Computed values

compound; symmetry; method; result; measured
antifluorite Li2Te; Fm-3m; revPBE+D3; E_f -1.06 eV atom⁻¹; formation enthalpy -85 kcal/mol, or -1.23 eV/atom (298 K)
GaHf2Te4; #12; r²SCAN+rVV10; "elastic constant C11 39.2 GPa; elastic constant C12 17.2 GPa; elastic constant C13 18.2 GPa; elastic constant C22 78.2 GPa; elastic constant C23 18.3 GPa; elastic constant C33 69.9 GPa"; -